First-principles data

Task: estimate the DFT-r2SCAN result for LiCd$_2$InS$_4$ in I$\bar{4}$2m, no. 121.
Answer: cell volume V (16 atoms) 386.0 Å³

Task: estimate the DFT-PBEsol result for Ta3WC2N2 in Cm.
Answer: cell volume V (16 atoms) 170.5 Å³